{"compound": "La2TaMoN5", "space_group": "P21", "method": "DFT-r2SCAN", "C55 [GPa]": 68.2, "C66 [GPa]": 42.9, "C35 [GPa]": 11.0, "C46 [GPa]": 5.8}
{"compound": "bismuth oxide iodate", "space_group": "Pca2₁", "method": "r2SCAN+rVV10", "K/μ": 1.79, "longitudinal elastic wave velocity (vl) [km/s]": 3.96, "vt [km/s]": 2.24, "mean sound velocity vm [km/s]": 2.49, "Debye characteristic temperature [K]": 302, "glass limit of κ_lat [W/(m·K)]": 0.78}
{"compound": "C₁₂H₈Hg₂I₄N₆", "space_group": "P1̄", "system": "(111) surface, I (out of C₂N₂I) termination above I, Hg, 2 H, H, C₂N₂ (out of C₂N₂I) and CN, from the bulk band edges", "method": "DFT-HSE06", "conduction band minimum below the vacuum level [eV]": 5.08}
{"compound": "YSc4As5", "space_group": "Immm", "method": "DFT-r2SCAN", "lightness (L*)": 70, "CIELAB a*": 0.00, "CIELAB b*": 1, "CIELAB chroma": 1}
{"compound": "Ba₆Ca₄V₆O₂₅ (barium calcium vanadium oxide)", "space_group": "P3̄", "method": "DFT-HSE06", "computed electronic band gap [eV]": 4.05}
{"compound": "Al(OH)2I·2H2O", "space_group": "C2/c", "method": "r2SCAN+rVV10", "average QTAIM charge of Al [e]": 2.61, "average QTAIM charge of O [e]": -1.39, "average QTAIM charge of H [e]": 0.60, "average QTAIM charge of I [e]": -0.67}
{"compound": "ordered CdS₀.₇₅Te₀.₁₂₅Se₀.₁₂₅", "space_group": "Pm", "method": "r2SCAN0+SOC", "computed electronic band gap [eV]": 2.74}
{"compound": "ordered Cs₀.₅Rb₀.₅SH", "space_group": "Pm", "method": "r2SCAN+rVV10", "ΔEf [eV atom⁻¹]": -0.92}